MACE-MPA-0 (machine-learned potential) run on ZrHfO4 [P4/mmm] finished: lowest optical phonon at the zone centre (negative if imaginary) = -200.3 cm⁻¹
PBEsol run on hexagonal HfTiN2 [P-6m2], keeping the HfZrN2 lattice finished: lowest optical phonon at the zone centre (negative if imaginary) = 141.4 cm⁻¹, resistivity from phonons at 300 K (in the basal plane) = 53.43 μΩ cm, resistivity from phonons at 300 K (along c) = 21.69 μΩ cm, electron-phonon coupling constant λ = 0.475, electrons' mean free path at 300 K = 5.074 nm
PBEsol run on fluorite-type SrF2 finished: lowest optical phonon at the zone centre (negative if imaginary) = 215.2 cm⁻¹, mean lattice thermal conductivity at 300 K = 7.926 W/(m K), mean lattice thermal conductivity at 300 K with a single isotope of each element = 7.936 W/(m K); vs measured: thermal conductivity = 8.5 W/(m K) (single crystal)
AM05 run on wurtzite AlAs finished: lowest optical phonon at the zone centre (negative if imaginary) = 69.73 cm⁻¹
PBEsol run on tetragonal RbN3 [P4/mmm] finished: lowest optical phonon at the zone centre (negative if imaginary) = 97.22 cm⁻¹, mean electronic relative permittivity = 2.538, long-wavelength refractive index (mean over directions) = 1.593, birefringence (extraordinary less ordinary index) = 0.412
PBEsol run on tetragonal PtS finished: lowest optical phonon at the zone centre (negative if imaginary) = 107.5 cm⁻¹, mean lattice thermal conductivity at 300 K = 57.70 W/(m K), lattice thermal conductivity across the c axis at 300 K = 58.45 W/(m K), lattice thermal conductivity along the c axis at 300 K = 56.20 W/(m K), mean lattice thermal conductivity at 300 K with a single isotope of each element = 59.87 W/(m K)
r2SCAN run on rhombohedral WMoN [R3m], keeping the TaMoN lattice finished: lowest optical phonon at the zone centre (negative if imaginary) = 97.43 cm⁻¹, resistivity from phonons at 300 K (in the basal plane) = 38.40 μΩ cm, resistivity from phonons at 300 K (along c) = 56.95 μΩ cm, electron-phonon coupling constant λ = 0.733, electrons' mean free path at 300 K = 2.978 nm
PBEsol run on trigonal VZr2N3 [P-3m1] (remark: doubtful) finished: lowest optical phonon at the zone centre (negative if imaginary) = 151.4 cm⁻¹
optB88-vdW run on LaCu2 [P6/mmm], at 5 GPa finished: lowest optical phonon at the zone centre (negative if imaginary) = 120.6 cm⁻¹
PET-OMAD-S (machine-learned potential) run on rutile MgF2 [P42/mnm] finished: lowest optical phonon at the zone centre (negative if imaginary) = -31.99 cm⁻¹
PET-OMat-S (machine-learned potential) run on cubic HfZn3 [Fm-3m] finished: lowest optical phonon at the zone centre (negative if imaginary) = 117.3 cm⁻¹
PBEsol run on cubic perovskite LiBaF3, pressure: 4 GPa finished: lowest optical phonon at the zone centre (negative if imaginary) = 153.1 cm⁻¹, mean lattice thermal conductivity at 300 K = 4.094 W/(m K), mean lattice thermal conductivity at 300 K with a single isotope of each element = 4.108 W/(m K)